[r2SCAN+U, with HSE06's ε∞] Magnéli phase V4O7: maximum phonon frequency ω_max at Γ (with NAC) = 728 cm^-1
[r2SCAN+U, with HSE06's ε∞] Na6Fe3(PO4)4 [P-1]: maximum phonon frequency ω_max at Γ (with NAC) = 1141 cm^-1